- AlCu<sub>2</sub>Sc in #225: r²SCAN volume of the unit cell 233.6 Å³, number of formula units Z 4
- HfSSe in P-3m1: rev-vdW-DF2 conventional cell volume 140.2 Å³, number of formula units Z 2
- Ag9Pt in P4/mmm: HSE06 unit cell volume (10 atoms) 173.8 Å³
- WTiN<sub>3</sub> in #155: r²SCAN unit-cell volume (hexagonal axes, 30 atoms) 319.5 Å³
- AlZnC in #216: optB88-vdW cell volume V (Z = 4) 150.0 Å³, volume per atom 12.50 Å³
- LuTlTe2 in R-3m: LDA unit cell volume (hexagonal axes) 366.4 Å³, number of atoms in the cell 12
- AgMg<sub>2</sub>CaSi in #107: SevenNet-0 (machine-learned potential) unit cell volume (Z = 2) 226.7 Å³
- TiCaF<sub>5</sub> in #71: SevenNet-0 (machine-learned potential) (remark: not the ground state) cell volume V (14 atoms) 221.5 Å³
- NiMg in #129: r²SCAN cell volume V (Z = 2) 60.04 Å³
- Cs2PtBr6 in Fm-3m: PBEsol unit cell volume 1167 Å³, number of formula units Z 4
- Mo<sub>2</sub>WTa in #71: PET-OMAD-S (machine-learned potential) unit-cell volume (8 atoms) 127.6 Å³
- CaMgF<sub>4</sub> in #65: SevenNet-l3i5 (machine-learned potential) unit cell volume 165.5 Å³, number of formula units Z 2, volume per atom 13.79 Å³
- AuPt<sub>2</sub>Ba<sub>6</sub>Br<sub>3</sub> in #12: r2SCAN+rVV10 cell volume V (24 atoms) 865.9 Å³, volume per atom 36.08 Å³
- WGe<sub>2</sub> in #180: SCAN volume of the conventional unit cell 133.2 Å³, number of formula units Z 3
- Be<sub>4</sub>HgSTe<sub>4</sub> in #160: PBEsol volume of the unit cell (hexagonal axes, Z = 3) 676.7 Å³
- GaNaSeTe in #99: MACE-MPA-0 (machine-learned potential) cell volume V 96.93 Å³, number of formula units Z 1